DFT results

ZrNbFe2P2 [Pmn21, orthorhombic], +3% shear strain between [001] and [010]
functional: PBEsol+DMFT
γ_el: 9.930 mJ/(mol K²)

Mo3NP [Cmcm]
functional: PBEsol+DMFT
γ_el: 10.305 mJ/(mol K²)

Pd7Pb [Fm-3m], at 8 GPa
functional: PBEsol+DMFT
γ_el: 17.400 mJ/(mol K²)

Ta2NbW2Si4 [C2/m]
functional: PBEsol+DMFT
γ_el: 10.152 mJ/(mol K²)

Cr4Al2SiC [P-6m2, hexagonal], at 6 GPa
functional: PBEsol+DMFT
γ_el: 33.320 mJ/(mol K²)

La2TiNbGe2 [P-4m2, tetragonal], +2% biaxial strain in the (001) plane
functional: PBEsol+DMFT
γ_el: 21.312 mJ/(mol K²)

Rh2Co3Ni [C2/m, monoclinic], -1% uniaxial strain along [001]
functional: PBEsol+DMFT
γ_el: 80.64 mJ/(mol K²)

Fe2NiPtGe8 [Immm, orthorhombic]
functional: PBEsol+DMFT
γ_el: 45.61 mJ/(mol K²)